| Formula | Space group | System | Theory | Result | experimental value |
|---|---|---|---|---|---|
| NaB3O5 | Cc | no spin | DFT (PBE) | mass per unit volume 2.24 g/cm^3; cohesive energy (E$_{coh}$) 6.29 eV per atom | (Na2O)0.25(B2O3)0.75 (alloy, amorphous): density = 2.266 g/cm³ (annealed glass, batch composition, Archimedes in kerosene) |
| tetragonal GaIr$_{4}$Ni$_{2}$W | P4/mmm, no. 123 | - | DFT (r2SCAN) | mass per unit volume 17.62 g/cm^3; energy above the convex hull of competing phases 37 meV/atom; cohesive energy (E$_{coh}$) 6.35 eV per atom; D(E$_{F}$) 0.69 per eV per atom | - |
| rhombohedral Rh$_{4}$Sb$_{9}$Te$_{4}$Y$_{13}$ | R3, no. 146 | - | DFT (r2SCAN) | mass per unit volume 6.34 g/cm^3; energy above the convex hull of competing phases 21 meV/atom; cohesive energy (E$_{coh}$) 4.91 eV per atom; D(E$_{F}$) 0.13 per eV per atom | - |
| cubic CoCrF$_{6}$K | F-43m, no. 216 | - | r2SCAN+U | mass per unit volume 3.55 g/cm^3 | - |
| tetragonal MnOs | I4$_{1}$/amd, no. 141 | - | DFT (r2SCAN) | mass per unit volume 15.18 g/cm^3; energy above the convex hull of competing phases 71 meV/atom; cohesive energy (E$_{coh}$) 5.71 eV per atom; D(E$_{F}$) 0.78 per eV per atom | - |
| triclinic Co$_{2}$Cs$_{8}$I$_{3}$Se$_{6}$ | P1, no. 1 | - | r2SCAN+rVV10 | mass per unit volume 4.42 g/cm^3; energy above the convex hull of competing phases 60 meV/atom; cohesive energy (E$_{coh}$) 3.13 eV per atom | - |
| tetragonal AsSeZr | P4/nmm, no. 129 | - | r2SCAN+rVV10 | mass per unit volume 6.90 g/cm^3; cohesive energy (E$_{coh}$) 5.14 eV per atom; D(E$_{F}$) 0.35 per eV per atom | - |
| CuReN2 | P63/mmc | - | DFT (r2SCAN) | mass per unit volume 10.79 g/cm^3; cohesive energy (E$_{coh}$) 5.42 eV per atom | - |
| tetragonal Ca$_{2}$H$_{4}$PbY | P4/mmm, no. 123 | - | DFT (r2SCAN) | mass per unit volume 4.81 g/cm^3; cohesive energy (E$_{coh}$) 3.29 eV per atom; D(E$_{F}$) 0.20 per eV per atom | - |
| monoclinic BiF$_{5}$NTa | P2$_{1}$/m, no. 11 | - | DFT (r2SCAN) | mass per unit volume 7.54 g/cm^3; energy above the convex hull of competing phases 93 meV/atom; cohesive energy (E$_{coh}$) 4.94 eV per atom | - |
| hexagonal CHf$_{2}$Te | P6$_{3}$/mmc, no. 194 | - | DFT (r2SCAN) | mass per unit volume 11.74 g/cm^3; cohesive energy (E$_{coh}$) 6.59 eV per atom; D(E$_{F}$) 0.18 per eV per atom | - |
| tetragonal ordered HgTe$_{0.5}$S$_{0.5}$ | I-42d, no. 122 | - | r2SCAN+rVV10 | mass per unit volume 7.80 g/cm^3; energy above the convex hull of competing phases 35 meV/atom; cohesive energy (E$_{coh}$) 1.93 eV per atom; D(E$_{F}$) 0.00 per eV per atom | - |